According to DFT (r2SCAN), the (112̄0) surface plane of BaMoSbO₆ in #149 (slab thickness = 5.4 Å) has an average nearest-neighbor distance ⟨dNN⟩ of 1.941 angstrom, a vertical distance between the film's topmost and bottommost nuclei of 5.239 angstrom and a shortest nearest-neighbor distance of 1.701 angstrom. According to DFT (r2SCAN), the (100) surface plane of TaNi₄Ga in #12 (slab thickness = 6.4 Å) has an average nearest-neighbor distance ⟨dNN⟩ of 2.470 angstrom, a vertical distance between the film's topmost and bottommost nuclei of 4.477 angstrom and a shortest nearest-neighbor distance of 2.421 angstrom. At the DFT (PBEsol) level, Zr₄CrN₅ in #166 (uniaxial strain ∥ [0001]: +3.6%, transverse dimensions constant) shows an average nearest-neighbor distance ⟨dNN⟩ of 2.240 angstrom, a minimum distance from N to its nearest neighbors of 2.140 angstrom and a distance from N to its farthest first-shell neighbor of 2.306 angstrom. At the hybrid DFT (HSE06) level, Rb₂LiAlF₆ in #164 (under biaxial strain of -3% in the (112̄0) plane, other dimensions fixed) shows an average nearest-neighbor distance ⟨dNN⟩ of 2.043 angstrom, a minimum distance from Rb to its nearest neighbors of 2.923 angstrom and a distance from Rb to its farthest first-shell neighbor of 3.648 angstrom. At the DFT (r2SCAN) level, Au₅Cd in #189 (lattice fixed to that of Au₅Zn) shows an average nearest-neighbor distance ⟨dNN⟩ of 2.873 angstrom and a mean bond length between the Cd site and its 12 nearest neighbours of 2.889 angstrom. According to hybrid DFT (HSE06), the (112̄0) surface plane of CsRbAuCl in #160 (slab thickness = 14.4 Å) has an average nearest-neighbor distance ⟨dNN⟩ of 3.370 angstrom, a vertical distance between the film's topmost and bottommost nuclei of 12.61 angstrom and a shortest nearest-neighbor distance of 3.231 angstrom. At the DFT (PBEsol) level, V3Se in Pm-3n (on the lattice of Nb3Se) shows an average nearest-neighbor distance ⟨dNN⟩ of 2.624 angstrom and a mean bond length between the V site and its 14 nearest neighbours of 2.962 angstrom. According to DFT (r2SCAN), the (110) surface of Y2HfN3 in I4/mmm (9.5 Å film) has an average nearest-neighbor distance ⟨dNN⟩ of 2.252 angstrom, a vertical distance between the film's topmost and bottommost nuclei of 7.185 angstrom and a shortest nearest-neighbor distance of 2.106 angstrom. According to DFT (r2SCAN), the (100) surface plane of IrGe in #62 (slab thickness = 8.3 Å) has an average nearest-neighbor distance ⟨dNN⟩ of 2.443 angstrom, a vertical distance between the film's topmost and bottommost nuclei of 7.326 angstrom and a shortest nearest-neighbor distance of 2.420 angstrom. According to hybrid DFT (HSE06), AgNaSn₂Br₆ in #146 (lattice fixed to that of AgNaSn₂Cl₆) has an average nearest-neighbor distance ⟨dNN⟩ of 2.814 angstrom and a mean bond length between the Br site and its 4 nearest neighbours of 2.928 angstrom. At the DFT (r2SCAN) level, Au₂Ag₆Bi in #71 ([100], [001] shear strain component = +0.75%) shows an average nearest-neighbor distance ⟨dNN⟩ of 2.852 angstrom, a minimum distance from Au to its nearest neighbors of 2.908 angstrom and a distance from Au to its farthest first-shell neighbor of 3.093 angstrom. According to DFT (r2SCAN), the (110) surface plane of TaV₅W₄ in #123 (slab thickness = 8.7 Å) has an average nearest-neighbor distance ⟨dNN⟩ of 2.581 angstrom, a vertical distance between the film's topmost and bottommost nuclei of 6.428 angstrom and a shortest nearest-neighbor distance of 2.529 angstrom.